compound  space group  system  method  remark  result
cubic ordered CsI₀.₇₅Br₀.₂₅  Im3̄m  -  PBEsol  -  directional harmonic mean hole mass ⟨1/mh*⟩⁻¹ 0.801 m_0; VRH shear modulus G 8.13 GPa; VRH-averaged elastic modulus E 20.25 GPa; highest Γ-point phonon frequency of the simulation cell 74.14 cm⁻¹; CsBr–CsI mixing energy (Pm3̄m endmembers as reference) 10.51 meV/atom; Poisson's ratio (Hill) 0.246
Ge3Si  P-4m2  -  MS2  -  ΔEf 0.02 eV/atom
hexagonal CsLiWO₄ (cesium lithium tungstate)  P6₃  -  r2SCAN  without LO-TO splitting  ω_max(Γ) 974 cm⁻¹
triclinic C₂H₅O₃Br  P1  non-spin-polarized  r2SCAN+D4  -  cell volume per atom 11.1 A^3/atom
rhombohedral Li₃CuSn  R3m  -  r2SCAN+rVV10  -  volumetric mass density 4.29 g/cm³; ΔE vs. competing phases 52 meV/atom; cohesive energy 2.78 eV/atom; Fermi-level density of states 0.23 per eV per atom
orthorhombic Li₃CrO₃F  Pmmm  -  r2SCAN+U  -  ΔEf -2.43 eV/atom
monoclinic ordered Zr₀.₂₅Ti₀.₇₅Si₀.₇₅Ge₀.₂₅  Pm  (010) in-plane biaxial strain of +1.5%  PET-OMAD-S (machine-learned potential)  -  energy relative to the unstrained structure 5.325 meV/atom; mean biaxial stress (tension positive) 3.563 GPa
elpasolite CLYB  -  -  r2SCAN+rVV10  -  lowest Γ-point optical vibrational wavenumber 22 cm⁻¹; maximum phonon frequency ω_max at Γ (with NAC) 248 cm⁻¹
orthorhombic NaCaNbS₄  Pnma  -  r2SCAN+rVV10  -  cell volume per atom 25.9 A^3/atom
orthorhombic CaPdAl  Pbcm  -  r2SCAN  -  spectral width of the hyperbolic region 0.00 eV; chroma C* 3; lightness L* 81; red–green coordinate a* -1; b* (yellowness/blueness) 2; lowest plasma energy ħω_p over all polarisations 2.41 eV
tetragonal LaNiSb₂  P4/nmm  -  r2SCAN  -  ΔEf -0.85 eV/atom
rhombohedral RuAl (ruthenium aluminide)  R3̄m  -  PET-OMAD-S (machine-learned potential)  -  longitudinal sound speed in the polycrystalline material 6.453 km/s; speed of sound (shear waves, polycrystal) 3.499 km/s; Debye characteristic temperature from elastic data 492.4 K
YMn4Al8  I4/mmm  -  r2SCAN  -  volumetric mass density 4.33 g/cm³; ΔE vs. competing phases -9 meV/atom; cohesive energy 3.89 eV/atom; Fermi-level density of states 0.30 per eV per atom
Al₄Ga₂₉In₃N₃₆ containing mercury as an impurity  -  -  HSE06 momentum matrix elements and transition energies  -  electron radiative capture coefficient 0.487 10⁻¹³ cm³/s
RbNaMg2H6  P4/mmm  -  r2SCAN  -  total magnetic moment per atom 0.00 μ_B/atom
orthorhombic Ra₂TiTcO₆  Amm2  -  r2SCAN  -  maximum atomic magnetic moment μ_max 1.54 μ_B; Js 0.00 T; magnetic energy difference ΔE = E_other − EFM (lowest-energy other order) -310 meV per magnetic atom